## BaTaVO6 (Pc)
r²SCAN results
highest piezoelectric coupling k² for thickness-longitudinal vibration: 16.7 %
maximum longitudinal piezoelectric coefficient d33: 36.0 pC/N
highest longitudinal piezoelectric stress constant: 3.76 C/m2
max. clamped-film piezoelectric constant e31,f: 2.95 C/m2
piezoelectric voltage coefficient g33 along the direction of its maximum: 69.4 mV m/N
maximum energy harvesting figure of merit e31,f²/ε: 22.5 GPa

## potassium calcium carbonate fluoride (KCa(CO₃)F) (No. 187)
r²SCAN results
highest piezoelectric coupling k² for thickness-longitudinal vibration: 0.8 %
maximum longitudinal piezoelectric coefficient d33: 3.7 pC/N
highest longitudinal piezoelectric stress constant: 0.27 C/m2
piezoelectric voltage coefficient g33 along the direction of its maximum: 46.3 mV m/N
hydrostatic piezoelectric coefficient dh: 0.0 pC/N
maximum shear-mode piezoelectric charge coefficient: 7.4 pC/N

## lithium orthovanadate (Li₃VO₄) (No. 215)
r²SCAN results
highest piezoelectric coupling k² for thickness-longitudinal vibration: 2.0 %
maximum longitudinal piezoelectric coefficient d33: 3.9 pC/N
highest longitudinal piezoelectric stress constant: 0.40 C/m2
max. clamped-film piezoelectric constant e31,f: 0.35 C/m2
piezoelectric voltage coefficient g33 along the direction of its maximum: 65.6 mV m/N
maximum energy harvesting figure of merit e31,f²/ε: 2.1 GPa